Compound, Symmetry, System, Theory, Result
cubic barium indium tantalate, Fm-3m, mobile electrons, HSE06 with spin–orbit coupling, Seebeck coefficient at 300 K (doping 1e+18 per cm³) -752 μV/K; Seebeck coefficient at 300 K (doping 1e+19 per cm³) -554 μV/K; Seebeck coefficient at 300 K (doping 1e+20 per cm³) -359 μV/K; Seebeck coefficient at 300 K (doping 1e+21 per cm³) -180 μV/K
Ir4Ga8B, I41/acd, -, DFT-r2SCAN, mean Bader basin volume (Ir) 20.3 Å³; mean Bader basin volume (Ga) 12.9 Å³; mean Bader basin volume (B) 7.3 Å³